Calculated properties

1. Sr3Rh2Sb2 in Pbcm: r2SCAN, harmonic top of the phonon spectrum by r2SCAN 196 cm⁻¹, lowest phonon among the waves that double the cell (negative if imaginary) by r2SCAN 27 cm⁻¹, ratio of the lowest phonon gap's upper edge to its lower (1 if there is no gap) by r2SCAN 1, root-mean-square displacement of Sb along one axis at 0 K by r2SCAN 0.0374 Å, mean frequency of Sb's vibrations by r2SCAN 119 cm⁻¹, mean force constant of Sb by r2SCAN 116 N/m
2. CrTiN2 in I41/amd, #141: r2SCAN, harmonic top of the phonon spectrum by r2SCAN 629 cm⁻¹, lowest phonon among the waves that double the cell (negative if imaginary) by r2SCAN 160 cm⁻¹, ratio of the lowest phonon gap's upper edge to its lower (1 if there is no gap) by r2SCAN 1.34, harmonic heat capacity per volume at 298 K by r2SCAN 3.31 MJ/(m³·K)